Simulation summary

MnCr2TiO6 in #146
functional: r2SCAN+U
hole mass (in the ab plane): 6.9 m_e
hole mass (along c): 2.1 m_e

IOF3 in #19
functional: r2SCAN+rVV10
hole mass (along b): 0.91 m_e
hole mass (along c): 2.7 m_e
hole mass (along a): 3.9 m_e

Sr2Pb7O16 in #148
functional: r²SCAN
hole mass (in the ab plane): 2.5 m_e
hole mass (along c): 2.9 m_e

MnMo2F12 in P-1
functional: r2SCAN+U+rVV10
hole mass (at 3° from a): 20 m_e

Tl2CuI2F2 in #2
functional: r2SCAN+rVV10
hole mass (along [110]): 0.41 m_e
hole mass (at 23° from a): 1.6 m_e
hole mass (at 8° from the normal to the ab plane): 5.9 m_e

RbPSe2S in #71
functional: r2SCAN+rVV10
hole mass (along a): 0.36 m_e
hole mass (along c): 1.6 m_e
hole mass (along b): 11 m_e

CeCrSbO6 in #163
functional: r2SCAN+U
hole mass (in the ab plane): 5.0 m_e
hole mass (along c): 9.3 m_e

Rb3DyBi2Te6 in C2/m
functional: r2SCAN+rVV10
hole mass (along b): 0.71 m_e
hole mass (along a): 0.72 m_e
hole mass (normal to the ab plane): 20 m_e

K3TlCe2Se6 in #12
functional: r2SCAN+rVV10
hole mass (at 10° from a): 2.8 m_e
hole mass (along b): 3.4 m_e
hole mass (at 10° from the normal to the ab plane): 14 m_e

CsCuHfS3 in #63
functional: r²SCAN
hole mass (along a): 0.34 m_e
hole mass (along c): 0.87 m_e
hole mass (along b): 36 m_e

LiLaPaN3 in #63
functional: r²SCAN
hole mass (along a): 0.82 m_e
hole mass (along b): 2.9 m_e
hole mass (along c): 5.6 m_e

Na3NpO4(OH)2 in Fdd2
functional: r²SCAN
hole mass (along b): 5.2 m_e
hole mass (along a): 12 m_e
hole mass (along c): 41 m_e

SrCa2Te3 in #164
functional: r2SCAN+rVV10
hole mass (in the ab plane): 0.64 m_e
hole mass (along c): 0.57 m_e

Rb5KBr6 in C2/m
functional: r2SCAN+rVV10
hole mass (along b): 3.1 m_e
hole mass (at 4° from [101]): 3.1 m_e
hole mass (at 4° from [10−1]): 3.2 m_e

K2SrMgCl6 in #14
functional: r2SCAN+rVV10
hole mass (at 16° from the normal to the ab plane): 6.9 m_e
hole mass (at 16° from a): 17 m_e
hole mass (along b): 20 m_e

Na3Nd2HoSe6 in #12
functional: r2SCAN+rVV10
hole mass (at 5° from the normal to the ab plane): 1.1 m_e
hole mass (across that direction): 1.0 m_e